First-principles data

the PtSeTe/MoTeSe vdW heterojunction was studied in r²SCAN+rVV10 with HSE06 band edges (remark: this method failed a lab check: barrier for holes), where its hole barrier from the lower sheet into the upper equals -0.854 eV.